CrCuSrS3 in P21/m, No. 11 (at a temperature of 300 K) was studied in r2SCAN, where its Λ_median of heat-carrying phonons equals 37 nm, its median group speed of heat-conducting phonon modes equals 2.7 km/s and its median lifetime of the phonons responsible for heat conduction equals 12 ps.
TaPd8Al2 in Immm was studied in r2SCAN, where its plasma energy ħω_p equals 3.91 eV, its root-mean-square Fermi velocity equals 5.35 ×10⁵ m/s, its product of resistivity and mean free path equals 18.8 ×10⁻¹⁶ Ω m², its smallest intraband plasma frequency equals 3.07 eV, its maximum plasma energy ħω_p equals 4.58 eV and its figure of merit ρλ along the optimal transport axis equals 14.2 ×10⁻¹⁶ Ω m².
Within r2SCAN+U, V2AlBa2F11 in P32, No. 145 is found to have a conduction-band effective mass parallel to the ab plane of 1.6 m_0 and a c-axis electron effective mass of 0.89 m_0.
Within HSE06, a native Te interstitial in NiAs-type MgTe (remark: further charges may be stable) is found to have a charge-state transition level (2+/0) referenced to the VBM of 0.06 eV and a charge-state transition level (2+/0) under the CBM of 1.45 eV.
Within r2SCAN, YAl8 in I4/mmm is found to have a number of electrons in occupied 4d states per Y atom of 2.6, an yttrium 4d band centre (filled states only, Fermi level at zero) of -2.55 eV, a number of electrons in occupied 3p states per Al atom of 2.0 and an aluminum 3p band centre (filled states only, Fermi level at zero) of -4.14 eV.
SnNb4C2Te in P-6m2, No. 187 was studied in r2SCAN, where its ⟨V_Bader⟩(Nb) equals 13.6 Å3, its ⟨V_Bader⟩(Sn) equals 25.5 Å3, its ⟨V_Bader⟩(C) equals 12.1 Å3 and its ⟨V_Bader⟩(Te) equals 25.5 Å3.
Within r2SCAN, ordered Ta0.5Nb0.5Au2 in Cmmm, No. 65 is found to have a closest Nb–Au contact distance of 2.86 Å and a closest Ta–Au contact distance of 2.86 Å.
Within r2SCAN+D3(BJ), CH6F6N3Sb in R-3m, No. 166 is found to have a mean atomic volume of 10 A^3/atom.
CoMnP2 in Pmc21, No. 26 was studied in r2SCAN, where its closest Co–P contact distance equals 2.19 Å and its closest Mn–P contact distance equals 2.26 Å.
Within v2-sregTM, Sc5Sb4S (110) in I4/mmm, No. 139 (11.4 Å slab) is found to have a calculated electronic band gap of 0.0 eV.
the LaOCl (001)/CaHBr (001) interface was studied in r2SCAN+rVV10 with HSE06 band edges, where its valence band offset (LaOCl relative to CaHBr) equals -0.482 eV and its conduction band offset (LaOCl relative to CaHBr) equals -0.0339 eV.
Zn3Ag2Rh in P4/mmm, No. 123 was studied in PET-OMAD-S (machine-learned potential), where its compression modulus equals 121 GPa.
silicon-carbon-nitrogen glass (71 at.% Si, 6 at.% C and 23 at.% N, density 2.488 g/cm³) was studied in r2SCAN (remark: a learned potential made the glass), where its total dielectric constant (electronic + ionic) equals 15.503.
half-Heusler PtHfGe (+1.2% uniaxial strain parallel to [001]) was studied in HSE06, where its lowest q = 0 optical phonon frequency ν_opt (minus sign if imaginary) equals 171.0 cm-1.
MoB2O6 in Ibam, No. 72 was studied in r2SCAN, where its number of electrons in occupied 4d states per Mo atom equals 3.4, its occupied Mo 4d band centre relative to the VBM equals -4.70 eV, its number of electrons in occupied 2p states per B atom equals 1.0, its occupied B 2p band centre relative to the VBM equals -5.64 eV, its number of electrons in occupied 2p states per O atom equals 4.8 and its occupied O 2p band centre relative to the VBM equals -3.08 eV.
WSr3O6 in P21/c, No. 14 (at a temperature of 300 K) was studied in r2SCAN, where its frequency below which phonons contribute 50% of κ_L in 100 nm grains equals 59 cm-1 and its frequency below which phonons contribute 90% of κ_L in 100 nm grains equals 206 cm-1.
Within r2SCAN, RbSb2O4(PO4) in C2/c is found to have a shear modulus of 56.3 GPa, an elastic modulus (E) of 140 GPa, a Poisson's ratio of 0.24, a density of 4.83 g/cm3, a bulk modulus −V(∂P/∂V) of 88.1 GPa and a universal elastic anisotropy index of 0.28.
Bi2AuY in I4/mmm, No. 139 was studied in r2SCAN+rVV10, where its ρλ along the worst axis equals 39.0 ×10⁻¹⁶ Ω m².
Within r2SCAN, Ga2CsH3P2O10 in P21/c, No. 14 is found to have a number of electrons in occupied 5p states per Cs atom of 6.0, an occupied Cs 5p band centre relative to the VBM of -5.45 eV, a number of electrons in occupied 4s states per Ga atom of 0.5, an occupied Ga 4s band centre relative to the VBM of -6.51 eV, a number of electrons in occupied 4p states per Ga atom of 0.8 and an occupied Ga 4p band centre relative to the VBM of -4.57 eV.
Within r2SCAN, CoSrN3 in C2/m, No. 12 is found to have a pressure coefficient of the band gap dE_g/dP of -28.0 meV/GPa, a calculated ∂E_g/∂(ln V) of 1.36 eV, a calculated V(∂E_g^dir/∂V) of 1.49 eV, a volume dependence of the magnetic moment, ∂ln m/∂ln V of 1.10 and a bulk modulus −V(∂P/∂V) of 48.5 GPa.
AlZnY2 (110) in Fm-3m, No. 225 (5.0 Å slab) was studied in r2SCAN+D3(BJ)-ATM+SOC, where its E_vac − E_F equals 3.4 eV.
AuPb2 on β-Ga2O3(100) was studied in r2SCAN with HSE06 band edges (remark: this method failed its lab check), where its p-type Schottky barrier height equals 3.94 eV.
Within r2SCAN, Sr6Au5Sn in Immm is found to have a plasma energy ħω_p of 3.63 eV, a root-mean-square Fermi velocity of 5.12 ×10⁵ m/s, a product of resistivity and mean free path of 20.6 ×10⁻¹⁶ Ω m², a smallest intraband plasma frequency of 3.28 eV, a maximum plasma energy ħω_p of 3.92 eV and a figure of merit ρλ along the optimal transport axis of 17.8 ×10⁻¹⁶ Ω m².
Re2C in P63/mmc was studied in PBE0, where its elastic modulus C33 equals 1066 GPa, its elastic modulus C44 equals 294 GPa and its elastic modulus C66 equals 282 GPa.
A neutral Pt antisite on the Si site (site 2 of 3) in SnPt3La2Si4 in P-4m2, No. 115 (30 atoms per supercell) was studied in r2SCAN, where its near-Fermi-level density of states (DOS, window half-width ≈ 0.4 eV) equals 0.318 states/eV per atom.
FeGd3O6 in Cmc21, No. 36 was studied in r2SCAN+U, where its maximum phonon wavenumber equals 664 cm-1, its highest longitudinal-optic mode frequency at the Brillouin zone centre equals 658 cm-1, its average phonon wavenumber equals 310 cm-1, its Debye temperature from the mean phonon frequency equals 594 K, its width of the widest forbidden frequency range between phonon bands equals 19 cm-1 and its zero-point vibrational energy equals 57.6 meV per atom.
Within r2SCAN+rVV10, Si-B-O-N glass (cation ratio Si:B = 59:41, N/(N+O) = 0.52) (remark: a learned potential made the glass; the cells have voids) is found to have an optical dielectric constant of 2.99 and a static dielectric constant (electronic + ionic) of 5.37.
Within LDA, Ti3Nb2C5 (100) in C2/m, No. 12 (8.9 Å slab) is found to have a near-Fermi-level density of states (DOS, window half-width ≈ 0.2 eV) of 0.363 states/eV per atom.
Within r2SCAN, Co3Y2Si in P63/mmc, No. 194 is found to have a total magnetic moment per atom of 0.6 μ_B/atom.
Ca2Ba2Sb2O in I4/mmm, No. 139 was studied in HSE06+SOC, where its intrinsic electrical conductivity divided by the relaxation time at 600 K equals 0.0030 ×10¹⁸ per Ω m s and its intrinsic electrical conductivity divided by the relaxation time at 900 K equals 0.054 ×10¹⁸ per Ω m s.
Cu2MnV3P6O24 in P1, No. 1 was studied in r2SCAN+U, where its transport spin polarisation equals 100 %.
RuLaSrBaO6 in F-43m, No. 216 was studied in OFR2 (remark: not the ground state), where its formation energy from the elements equals -2.5 eV/atom.